Within DFT-r2SCAN, CuMn<sub>2</sub>NaP<sub>2</sub> in P4/nmm is found to have a cell volume (12 atoms) of 198.8 Å³.
Within DFT-r2SCAN, MgN<sub>4</sub>WZn<sub>2</sub> in I-42m is found to have a cell volume V (16 atoms) of 198.6 Å³.
Within MACE-MPA-0 (machine-learned potential), La<sub>2</sub>PbS<sub>6</sub>Sn in I4/m is found to have a volume of the conventional unit cell of 515.6 Å³ and a number of atoms in the cell of 20.
CaAs3 in C2/m was studied in PET-MAD-S 1.6 (machine-learned potential), where its unit-cell volume (16 atoms) equals 373.4 Å³.
tetragonal SeTl was studied in DFT-r2SCAN, where its conventional cell volume equals 470.1 Å³ and its number of atoms in the cell equals 16.
Within DFT (LDA), AuCsKP in Ama2 is found to have a conventional cell volume of 467.0 Å³ and a number of formula units Z of 4.
Within DFT-r2SCAN, Pd<sub>5</sub>SnTe<sub>2</sub> in I4/mmm is found to have a cell volume V of 327.0 Å³ and a number of atoms in the cell of 16.
Within PET-MAD-S 1.6 (machine-learned potential), Al<sub>2</sub>SiZr in Cmcm is found to have a unit cell volume (Z = 4) of 269.1 Å³ and a volume per atom of 16.82 Å³.
Within N12, S<sub>2</sub>SeSi<sub>2</sub> in Cc is found to have a unit cell volume (20 atoms) of 564.8 Å³.
Within DFT-r2SCAN, As<sub>2</sub>Mg in Pna2<sub>1</sub> is found to have a volume of the unit cell of 322.2 Å³ and a number of atoms in the cell of 12.
Within DFT-PBE, alpha-Ta is found to have a unit cell volume of 36.39 Å³ and a number of atoms in the cell of 2.
NaO<sub>3</sub>Tc in P2<sub>1</sub>/m was studied in DFT-r2SCAN, where its unit-cell volume (20 atoms) equals 216.2 Å³.
Hf<sub>3</sub>O<sub>8</sub>Ti in P-4m2 was studied in DFT-r2SCAN, where its unit-cell volume equals 128.0 Å³ and its number of formula units Z equals 1.
Within r²SCAN+rVV10, In<sub>8</sub>Sn<sub>3</sub>Sr<sub>3</sub> in Cm is found to have a conventional cell volume (Z = 2) of 803.9 Å³ and a volume per atom of 28.71 Å³.
Within r²SCAN+rVV10, AlPO4 in P6cc is found to have a cell volume V of 1450 Å³ and a number of formula units Z of 12.
FeNiSi in Pnma was studied in DFT-r2SCAN, where its unit-cell volume equals 133.3 Å³ and its number of formula units Z equals 4.